Simulation summary

Task: estimate the r2SCAN+U result for h-TmFeO3.
Answer: maximum sphere-projected spin moment ms without 4f moments 3.86 Bohr magnetons